Simulation summary

Task: estimate the r²SCAN result for YCuO₃ (No. 57) (temperature: 300 K).
Answer: a-axis phonon thermal conductivity κph 8.7 W/(m·K), phonon thermal conductivity along b 8.2 W/(m·K) and c-axis lattice thermal conductivity 14 W/(m·K)

Task: estimate the r²SCAN+U result for Ag₂FeScO₄ (No. 164) (temperature: 600 K).
Answer: a-axis phonon thermal conductivity κph 7.9 W/(m·K), phonon thermal conductivity along b 7.9 W/(m·K) and c-axis lattice thermal conductivity 10 W/(m·K)

Q: What does r²SCAN+U give for SrCo2O4 (P21/m) (at 300 K)?
A: The a-axis phonon thermal conductivity κph is 33 W/(m·K), the phonon thermal conductivity along b is 24 W/(m·K) and the c-axis lattice thermal conductivity is 12 W/(m·K).

Q: What does r²SCAN give for K₃ScSi₂O₇ (No. 194) (temperature: 300 K)?
A: The a-axis phonon thermal conductivity κph is 2.4 W/(m·K) and the phonon thermal conductivity along b is 2.4 W/(m·K).